Calculated properties

Sc3GaAl2P6 [C222] was studied in HSE06, where its m_h* (harmonic average over directions) equals 0.499 m_e.

Within rVV10, Ta2Se5 [Pmmn] is found to have a m_h* (harmonic average over directions) of 0.725 m_e.